Computed values

Task: estimate the ωB97X result for double perovskite Sr2AlTaO6 (Fm-3m) (-1.2% uniaxial strain along [001]).
Answer: V/N 11.9 Å³ per atom

Task: estimate the DFT-r2SCAN result for Tb3CuSnS7 (P63).
Answer: constant-volume specific heat (Cv, 298 K) 0.311 J/g·K

Task: estimate the r²SCAN+rVV10 result for glassy Al–Hf–O–N (31.4 at.% Al, 11.6 at.% Hf, 30.2 at.% O and 26.8 at.% N) (remark: a learned potential made the glass; this method failed its lab check; its conductivities tend to be low).
Answer: diffuson thermal conductivity (Allen-Feldman) at room temperature 0.962 W/(m K) and Dth at room temperature 0.400 mm²/s

Task: estimate the r²SCAN+U result for GaAlCrF6 (#5).
Answer: effective valence band density of states (300 K) 1.3e+21 per cm³, spacing between the uppermost valence band and the next one of like spin 0.80 eV and absolute VBM↑–VBM↓ separation 1.86 eV

Task: estimate the DFT-PBEsol result for Co3InSn2(20-21) (#191).
Answer: work function 4.53 eV

Task: estimate the DFT-HSE06 result for In3AlSb3As (Cm) (-1% uniaxial strain along [100]).
Answer: calculated lowest direct band-gap energy E_dir 0.490 eV

Q: What does DFT-r2SCAN give for Hf4NiCu (#123)?
A: The rigidity modulus is 59.0 GPa, the elastic modulus (E) is 154 GPa, the Poisson's ratio (μ) is 0.30, the crystallographic density Dx is 12.8 g cm⁻³, the bulk modulus B is 131 GPa and the universal anisotropy index (5G_V/GR + KV/KR − 6) is 0.30.

Q: What does DFT-r2SCAN give for Hf2PdSb (#11)?
A: The main component Vzz of the EFG tensor at Pd is -8.93 ×10²¹ V/m², the ηQ(Pd) is 0.54, the magnitude of the Pd quadrupole coupling constant is 142 MHz, the highest NQR transition frequency for Pd is 40.7 MHz, the main component Vzz of the EFG tensor at Sb is 4.12 ×10²¹ V/m² and the ηQ(Sb) is 0.93.

Q: What does DFT-r2SCAN give for EuAuAl (#62)?
A: The formation energy from the elements is -0.73 eV per atom.

Q: What does DFT-r2SCAN give for Nb2GaC MAX phase (P63/mmc)?
A: The mean coefficient of linear thermal expansion at 100 K is 3.9 ppm/°C, the mean coefficient of linear thermal expansion at 200 K is 6.0 ppm/°C, the mean coefficient of linear thermal expansion at room temperature is 6.9 ppm/°C, the mean coefficient of linear thermal expansion at 400 K is 7.4 ppm/°C, the mean coefficient of linear thermal expansion at 500 K is 7.6 ppm/°C and the mean coefficient of linear thermal expansion at 700 K is 7.9 ppm/°C.

Q: What does r²SCAN+U give for orthorhombic chromium(III) vanadate(112) (top layer 2 O, then O, from the bulk band edges)?
A: The E_vac − E_CBM is 5.01 eV.

Task: estimate the HSE06+BSE result for GeCl3F3Si (#12).
Answer: binding energy E_bind of the lowest momentum-direct exciton 1.890 eV, energy of the first bright exciton 4.673 eV and n_BSE(589 nm) 1.647

Task: estimate the r²SCAN+U result for CuCrF5 (C2/m).
Answer: electron m* (∥ b) 1.2 mₑ and effective mass mn* for electrons 2° away from the a axis 25 mₑ

Task: estimate the r²SCAN with HSE06 band edges result for a nitrogen dopant on an oxygen site (N_{O}) in CdSO4·H2O (#14) (Wyckoff 4e, fractional coordinates (0.28, 0.1, 0.23), defect formation energy minimized over allowed chemical potentials).
Answer: formation energy in the +1 charge state with the Fermi level at the valence band maximum 1.61 eV, formation energy in the 0 charge state with the Fermi level at the valence band maximum 3.50 eV and formation energy in the -1 charge state with the Fermi level at the valence band maximum 5.62 eV

Task: estimate the r²SCAN with HSE06 band edges result for Mg on Al's site in SrGaAlS4 (P4/nbm) (in the growth that favours it most) (remark: further charges may be stable).
Answer: formation energy in the +1 charge state with the Fermi level at the valence band maximum 2.30 eV, formation energy in the 0 charge state with the Fermi level at the valence band maximum 1.68 eV and formation energy in the -1 charge state with the Fermi level at the valence band maximum 2.64 eV

Task: estimate the r²SCAN+U result for Ni3O2(BO3) (#10).
Answer: Drude plasma frequency 1.38 eV, Fermi velocity vF (rms) 1.52 ×10⁵ m/s, ρ0 × λ 46.9 ×10⁻¹⁶ Ω m², smallest principal plasma frequency 1.04 eV, highest plasma frequency ωp in any direction 1.56 eV and figure of merit ρλ along the optimal transport axis 38.5 ×10⁻¹⁶ Ω m²